| Compound | Symmetry | Theory | Result |
|---|---|---|---|
| hexagonal CaCuSb | P6_3/mmc | DFT-HSE06 | unit cell volume (Z = 2) 141.9 Å³ |
| orthorhombic TaAsO5 | Pnma | PET-MAD-S 1.6 (machine-learned potential) | unit cell volume 441.8 Å³; number of formula units Z 4 |
| tetragonal Sr3MgAg2 | P4/mmm | DFT-HSE06 | unit cell volume 199.3 Å³; number of atoms in the cell 6 |
| AlB2-type TaB2 | P6/mmm | MACE-MPA-0 (machine-learned potential) | unit cell volume 27.66 Å³; number of atoms in the cell 3 |
| Sr2LaNbO6 | Amm2 | MACE-MPA-0 (machine-learned potential) | unit cell volume 368.5 Å³; number of formula units Z 2 |
| trigonal KInBr3 | P-3 | r2SCAN+rVV10 | unit cell volume 666.8 Å³; number of formula units Z 4 |
| rhombohedral RbPbCl3 | R-3 | DFT-r2SCAN | unit cell volume (hexagonal axes) 1094 Å³; number of atoms in the cell 30 |
| triclinic Na2PtIBr5 | P1 | PET-MAD-S 1.6+D3(BJ) (machine-learned potential) | unit cell volume (9 atoms) 255.3 Å³; volume per atom 28.37 Å³ |
| Tc7CuSi13 | Cc | DFT-r2SCAN | unit cell volume (84 atoms) 1159 Å³ |
| rhombohedral ordered Cd0.5Zn0.5Te | R3m | DFT (LDA) | unit cell volume (hexagonal axes, 12 atoms) 355.1 Å³; volume per atom 29.59 Å³ |
| monoclinic Ba2PrNbO6 | P2_1/c | DFT-r2SCAN | unit cell volume (Z = 2) 321.2 Å³ |
| tetragonal YZn3GaBi4 | I4mm | r2SCAN+rVV10 | unit cell volume (18 atoms) 451.6 Å³; volume per atom 25.09 Å³ |
| tetragonal Ag6Te | P4/mmm | r2SCAN+rVV10 | unit cell volume 139.3 Å³; number of atoms in the cell 7 |
| monoclinic Sr2PbSnO6 | P2_1/c | DFT-r2SCAN | unit cell volume 280.1 Å³; number of atoms in the cell 20 |
| orthorhombic Rh2Ni2Mg3In | Fmmm | DFT-HSE06 | unit cell volume (Z = 4) 466.9 Å³ |
| Hf2V2CN2 | Imm2 | SG4 | unit cell volume (Z = 2) 160.9 Å³ |
| tetragonal Sc2InSb | I-4m2 | DFT-r2SCAN | unit cell volume 182.0 Å³; number of formula units Z 2 |
| monoclinic Tl4Sr3O5 | P2_1/m | DFT-HSE06 | unit cell volume 519.8 Å³; number of formula units Z 2 |
| YMo2N5 | P-1 | DFT-r2SCAN | unit cell volume (Z = 4) 364.8 Å³ |
| tetragonal ScFe3Rh4 | P4/mmm | DFT-r2SCAN | unit cell volume 113.0 Å³; number of atoms in the cell 8 |
| monoclinic ordered InP0.5As0.25Sb0.25 | Cm | DFT (LDA) | unit cell volume 445.2 Å³; number of atoms in the cell 16 |
| orthorhombic C3H5N3O8 | Cmc2_1 | SevenNet-l3i5+D3(BJ) (machine-learned potential) | unit cell volume 778.7 Å³; number of atoms in the cell 76 |
| YMoO3 | Pnma | r2SCAN+U+rVV10 | unit cell volume (Z = 4) 245.2 Å³ |
| hexagonal MoReS4 | P-6m2 | PBE+D3(BJ) | unit cell volume (Z = 1) 102.0 Å³ |
| tetragonal Ba2SnPbO6 | P4/mmm | BLYP | unit cell volume (Z = 1) 168.3 Å³ |
| rhombohedral Li2BiCuI6 | R3 | r2SCAN+D4 | unit cell volume (hexagonal axes, 30 atoms) 1046 Å³; volume per atom 34.86 Å³ |
| zinc-blende AlAs | - | DFT-PBE | unit cell volume 188.5 Å³; number of atoms in the cell 8 |
| TaS2IBr | P-1 | rev-vdW-DF2 | unit cell volume (10 atoms) 265.7 Å³; volume per atom 26.57 Å³ |
| hexagonal TiNbC2 | P-6m2 | PET-OMat-S (machine-learned potential) | unit cell volume (Z = 1) 45.26 Å³ |
| hexagonal Ti3AuGa2C2 | P6_3/mmc | DFT-r2SCAN | unit cell volume (16 atoms) 218.2 Å³ |
| rhombohedral Sc2InSe | R3m | mBEEF | unit cell volume (hexagonal axes, Z = 3) 272.4 Å³; volume per atom 22.70 Å³ |
| tetragonal Ca2RhAgN | P4/mmm | BEEF-vdW | unit cell volume (Z = 1) 100.1 Å³ |